Computed values

With r²SCAN+rVV10, against HSE06's band edges, we obtain for a Li$_{\mathrm{Cd}}$ center in cubic ordered Mg$_{0.75}$Cd$_{0.25}$Se (P$\bar{4}$3m, #215) an acceptor ionization energy ΔE$_A$ from the valence band edge of 0.89 eV and a depth of the deepest CTL from the closest band edge of 0.89 eV. With r²SCAN, against HSE06's band edges, we obtain for a Cu$_{\mathrm{Ga}}$ center in monoclinic Ga$_3$SiCN$_3$ (Pm, #6) an acceptor ionization energy ΔE$_A$ from the valence band edge of 1.29 eV and a depth of the deepest CTL from the closest band edge of 1.29 eV. Calculations on a Ni$_{\mathrm{Si}}$ center in Si (elemental silicon) with r²SCAN, against HSE06's band edges yield an acceptor ionization energy ΔE$_A$ from the valence band edge of 0.82 eV and a depth of the deepest CTL from the closest band edge of 0.33 eV.